| crystal | space group | functional | remark | magnetic moment per formula unit [μB] |
|---|---|---|---|---|
| S₄Se₁₃Te₃Ti₃W₄Zr₃ | P3, no. 143 | r2SCAN meta-GGA | - | 0.00 |
| Ga₇Mo₈NiO₃₂ | Fmm2, no. 42 | r2SCAN+U | - | 0.00 |
| K3SbSe4 | R3c | r2SCAN+rVV10 | - | 0.00 |
| LaLu₃Pd₂ | P4/mmm, no. 123 | r2SCAN meta-GGA | - | 0.00 |
| Ba₃Ga₂Mg₂ | Pbcm, no. 57 | r2SCAN meta-GGA | - | 0.02 |
| Ge₆Mn₆Sc | Immm, no. 71 | r2SCAN meta-GGA | - | 12.85 |
| S₃Se₇Sn₃V₂ | P3m1, no. 156 | rev-vdW-DF2 | another spin order may be lower | 2.23 |
| Eu3S4 | I-43d | vdW-DF-cx | - | 19.00 |